Simulation summary

## WIr2In (space group P4/mmm, #123)
LDA results
unit-cell volume: 61.17 Å³
number of atoms in the cell: 4
volume per atom: 15.29 Å³

## InAl2As3 (space group I-4m2, #119)
GFN1-xTB (tight binding) results
remark: doubtful: it relaxed to a cell whose proportions differ from the given one's by over 8%
unit cell volume: 275.4 Å³
number of atoms in the cell: 12
volume per atom: 22.95 Å³

## post-perovskite calcium iridate
optB86b-vdW results
conventional cell volume (20 atoms): 226.2 Å³

## ZnV2O6 (zinc metavanadate) (space group C2, #5)
PET-MAD-S 1.6 (machine-learned potential) results
remark: doubtful
volume of the conventional unit cell (Z = 2): 228.7 Å³

## HfNbN2 (space group P-6m2)
GGA-PBEsol results
conventional cell volume: 43.56 Å³
number of formula units Z: 1

## BaLaAgS3 (space group P21/m)
r²SCAN results
cell volume V: 306.3 Å³
number of atoms in the cell: 12

## WAl4 (space group Cm)
r²SCAN results
unit-cell volume: 476.1 Å³
number of formula units Z: 6

## ilmenite-type LiNbO3 (space group R-3)
r2SCAN+D3(BJ) results
volume of the unit cell (hexagonal axes): 328.1 Å³
number of formula units Z: 6

## Ba6Os2ON6 (space group R-3, #148)
r²SCAN results
unit cell volume (hexagonal axes, 45 atoms): 981.0 Å³
volume per atom: 21.80 Å³

## Zn4BeO5 (space group R-3m, #166)
r²SCAN results
cell volume V (hexagonal axes): 301.5 Å³
number of formula units Z: 3

## K2PmBiSe4 (space group P2/m, #10)
r2SCAN+rVV10 results
conventional cell volume: 240.1 Å³
number of atoms in the cell: 8

## Ca2HgAsP (space group Cmc21, #36)
r²SCAN results
cell volume V (Z = 4): 485.6 Å³

## LiLaSb2O7 (space group I-4m2, #119)
PW91 results
unit cell volume (22 atoms): 319.3 Å³
volume per atom: 14.51 Å³

## U2V2O11 (uranyl pyrovanadate) (space group P21/c, #14)
r²SCAN results
cell volume: 483.3 Å³
number of atoms in the cell: 30

## SiGe15 (space group P3m1, #156)
GGA-PBEsol results
cell volume V: 363.8 Å³
number of formula units Z: 1
volume per atom: 22.74 Å³

## MoHgInF6 (space group P312, #149)
r²SCAN results
remark: doubtful: two programs disagree under PBEsol
volume of the unit cell: 187.4 Å³
number of atoms in the cell: 9
volume per atom: 20.82 Å³